## Sc2AuZn (space group P4/mmm)
DFT-r2SCAN results
unit cell volume (Z = 1): 75.60 Å³

## GdGaTiO5 (space group Pbam)
r2SCAN+U results
unit cell volume (Z = 4): 369.9 Å³
volume per atom: 11.56 Å³

## Ba2SrUO6 (space group Fm-3m)
MACE-MPA-0 (machine-learned potential) results
cell volume V (40 atoms): 727.6 Å³

## Cu3SnS4 (space group Pmm2)
r2SCAN+rVV10 results
cell volume (Z = 1): 152.3 Å³

## Ta3Ga2B2 (space group Immm)
DFT-PBEsol results
unit cell volume: 181.5 Å³
number of formula units Z: 2
volume per atom: 12.96 Å³

## Au2RuO3 (space group P21/c)
DFT-r2SCAN results
conventional cell volume (48 atoms): 637.9 Å³

## Sr2CuAgAs2 (space group P-6m2)
DFT-r2SCAN results
cell volume V: 142.3 Å³
number of atoms in the cell: 6
volume per atom: 23.71 Å³

## tin monoxide (space group P63mc)
DFT (LDA) results
cell volume V: 76.65 Å³
number of atoms in the cell: 4

## CoPt2Ni2 (space group Imm2)
PET-OMat-S (machine-learned potential) results
unit-cell volume (10 atoms): 129.6 Å³

## Y3Cu3Ga (space group C2/m)
DFT-r2SCAN results
unit cell volume (28 atoms): 578.2 Å³

## Mn4Pd9O26 (space group C2/m)
r2SCAN+U results
volume of the conventional unit cell (Z = 2): 816.7 Å³

## TiSiC2 (space group P63mc)
SevenNet-l3i5 (machine-learned potential) results
unit cell volume (Z = 2): 95.10 Å³

## Ba2AlBiSb (space group Pmmn)
r2SCAN+rVV10 results
conventional cell volume (10 atoms): 379.1 Å³

## Ca5Au2Sb (space group I4/mcm)
DFT-r2SCAN results
unit cell volume: 923.5 Å³
number of formula units Z: 4
volume per atom: 28.86 Å³

## Ta2V2AlSn (space group C2/m)
MACE-MPA-0 (machine-learned potential) results
cell volume V (12 atoms): 201.0 Å³

## GaB3N3P (space group P3m1)
PET-OMAD-S+D3(BJ) (machine-learned potential) results
volume of the conventional unit cell: 79.35 Å³
number of atoms in the cell: 8
volume per atom: 9.918 Å³